{"formula": "intermetallic LaFeAl4", "sg": "Pmma", "xc": "r2SCAN meta-GGA", "distance to the convex hull [meV atom⁻¹]": 28, "cohesive energy of the solid [eV atom⁻¹]": 4.21, "density of states at the Fermi level [per eV per atom]": 0.36, "Sommerfeld parameter γ from the bare DOS at E_F [mJ/(mol K²)]": 5.16, "crystal density [g/cm3]": 4.53}
{"formula": "SiO2 (silica)", "sg": "Ama2", "xc": "GGA-PBEsol", "softest optical mode frequency at q = 0 (negative if unstable) [cm^-1]": 29.41, "average Grüneisen parameter at 300 K": 0.774, "heat capacity at 300 K under constant pressure [J/(mol K)]": 45.93, "S(298.15 K) [J/(mol K)]": 47.91, "measured": "SiO2 (alpha quartz, P3121): standard entropy = 41.84 J/(mol K); SiO2 (quartz α): heat capacity = 44.43 J/(mol K); SiO2 (quartz, P3121): Grüneisen parameter = 0.675 (298 K)"}
{"formula": "intermetallic Pd2Ag", "sg": "C2/m", "xc": "r2SCAN meta-GGA", "distance to the convex hull [meV atom⁻¹]": 30, "cohesive energy of the solid [eV atom⁻¹]": 3.71, "density of states at the Fermi level [per eV per atom]": 0.95, "Sommerfeld parameter γ from the bare DOS at E_F [mJ/(mol K²)]": 6.69, "crystal density [g/cm3]": 11.32}
{"formula": "intermetallic YTi5Al4", "sg": "P4/mmm", "xc": "PBEsol+DMFT", "electronic heat capacity coefficient [mJ/(mol K²)]": 31.13}
{"formula": "intermetallic V3Co2Rh3", "sg": "Pmmm", "xc": "r2SCAN meta-GGA", "distance to the convex hull [meV atom⁻¹]": 100, "cohesive energy of the solid [eV atom⁻¹]": 5.21, "density of states at the Fermi level [per eV per atom]": 0.67, "Sommerfeld parameter γ from the bare DOS at E_F [mJ/(mol K²)]": 12.64, "crystal density [g/cm3]": 9.46}
{"formula": "AgMn2GeTe4", "sg": "I-42m", "xc": "r2SCAN+rVV10", "distance to the convex hull [meV atom⁻¹]": 72, "cohesive energy of the solid [eV atom⁻¹]": 3.27, "density of states at the Fermi level [per eV per atom]": 0.04, "Sommerfeld parameter γ from the bare DOS at E_F [mJ/(mol K²)]": 0.80, "crystal density [g/cm3]": 5.32, "formation enthalpy with spin-orbit coupling [eV atom⁻¹]": -0.243}
{"formula": "RbCeCu2P2 (rubidium cerium copper phosphide)", "sg": "P-3m1", "xc": "r2SCAN meta-GGA", "distance to the convex hull [meV atom⁻¹]": 0.0, "cohesive energy of the solid [eV atom⁻¹]": 4.03, "density of states at the Fermi level [per eV per atom]": 0.28, "Sommerfeld parameter γ from the bare DOS at E_F [mJ/(mol K²)]": 3.96, "crystal density [g/cm3]": 5.24}
{"formula": "intermetallic ZnGa2Al", "sg": "P4/mmm", "xc": "r2SCAN meta-GGA", "distance to the convex hull [meV atom⁻¹]": 108, "cohesive energy of the solid [eV atom⁻¹]": 2.58, "density of states at the Fermi level [per eV per atom]": 0.33, "Sommerfeld parameter γ from the bare DOS at E_F [mJ/(mol K²)]": 3.16, "crystal density [g/cm3]": 5.91}
{"formula": "intermetallic Pt2Pd2CoNi3", "sg": "C2/m", "xc": "PBEsol+DMFT", "electronic heat capacity coefficient [mJ/(mol K²)]": 114.40}
{"formula": "W3CrB4", "sg": "Imm2", "xc": "r2SCAN meta-GGA", "distance to the convex hull [meV atom⁻¹]": 0.0, "cohesive energy of the solid [eV atom⁻¹]": 6.92, "density of states at the Fermi level [per eV per atom]": 0.29, "Sommerfeld parameter γ from the bare DOS at E_F [mJ/(mol K²)]": 5.52, "crystal density [g/cm3]": 13.47, "formation enthalpy with spin-orbit coupling [eV atom⁻¹]": -0.382}
{"formula": "intermetallic CaIrGa3Al", "sg": "Pmma", "xc": "r2SCAN meta-GGA", "distance to the convex hull [meV atom⁻¹]": 59, "cohesive energy of the solid [eV atom⁻¹]": 4.17, "density of states at the Fermi level [per eV per atom]": 0.21, "Sommerfeld parameter γ from the bare DOS at E_F [mJ/(mol K²)]": 3.00, "crystal density [g/cm3]": 7.13, "formation enthalpy with spin-orbit coupling [eV atom⁻¹]": -0.606}
{"formula": "intermetallic ScZnGaSn", "sg": "Pmmm", "xc": "r2SCAN meta-GGA", "distance to the convex hull [meV atom⁻¹]": 76, "cohesive energy of the solid [eV atom⁻¹]": 3.29, "density of states at the Fermi level [per eV per atom]": 0.42, "Sommerfeld parameter γ from the bare DOS at E_F [mJ/(mol K²)]": 3.96, "crystal density [g/cm3]": 6.62, "formation enthalpy with spin-orbit coupling [eV atom⁻¹]": -0.386}
{"formula": "InSnTe2 (indium tin telluride)", "sg": "R-3m", "xc": "r2SCAN+rVV10", "distance to the convex hull [meV atom⁻¹]": 40, "cohesive energy of the solid [eV atom⁻¹]": 3.10, "density of states at the Fermi level [per eV per atom]": 0.43, "Sommerfeld parameter γ from the bare DOS at E_F [mJ/(mol K²)]": 4.08, "crystal density [g/cm3]": 6.62, "formation enthalpy with spin-orbit coupling [eV atom⁻¹]": -0.312}
{"formula": "BaSrPdSi3 (barium strontium palladium silicide)", "sg": "Fmmm", "xc": "r2SCAN meta-GGA", "distance to the convex hull [meV atom⁻¹]": 6, "cohesive energy of the solid [eV atom⁻¹]": 4.32, "density of states at the Fermi level [per eV per atom]": 0.42, "Sommerfeld parameter γ from the bare DOS at E_F [mJ/(mol K²)]": 5.88, "crystal density [g/cm3]": 4.68}
{"formula": "intermetallic La7Cu3", "sg": "P63mc", "xc": "r2SCAN meta-GGA", "distance to the convex hull [meV atom⁻¹]": 14, "cohesive energy of the solid [eV atom⁻¹]": 4.01, "density of states at the Fermi level [per eV per atom]": 0.84, "Sommerfeld parameter γ from the bare DOS at E_F [mJ/(mol K²)]": 19.7, "crystal density [g/cm3]": 6.38}
{"formula": "SrNi3Si2 (strontium nickel silicide)", "sg": "P63/mmc", "xc": "r2SCAN meta-GGA", "distance to the convex hull [meV atom⁻¹]": 27, "cohesive energy of the solid [eV atom⁻¹]": 4.73, "density of states at the Fermi level [per eV per atom]": 0.46, "Sommerfeld parameter γ from the bare DOS at E_F [mJ/(mol K²)]": 6.48, "crystal density [g/cm3]": 5.62}